When Fe2AlSi (Pm-3m, #221) is calculated with r²SCAN, the cell volume V (Z = 4) is 172.0 Å³.
When AgCu3InBi (P-6m2, #187) is calculated with PET-OMat-S (machine-learned potential), the cell volume V is 111.0 Å³ and the number of atoms in the cell is 6.
When Y2AsN (P4/mmm, #123) is calculated with HISS, the cell volume V (Z = 1) is 79.35 Å³ and the volume per atom is 19.84 Å³.
When Nb4V2CuAu3 (Amm2, #38) is calculated with GGA-PBEsol (remark: doubtful: it relaxed to a cell whose proportions differ from the given one's by over 8%), the cell volume V is 318.2 Å³ and the number of formula units Z is 2.
We ran DFT-LDA on NiZnSi (P4_2/mmc, #131) and found that its cell volume V (Z = 2) is 80.14 Å³.
When CsBa2H2I3 (P4mm, #99) is calculated with r²SCAN, the cell volume V (8 atoms) is 287.0 Å³.
We ran WC on HfPdCu (P4/mmm, #123) and found that its cell volume V (Z = 2) is 93.17 Å³.
When chalcopyrite CuGaS2 (I-42d) is calculated with SCAN+rVV10, the cell volume V (Z = 4) is 293.1 Å³.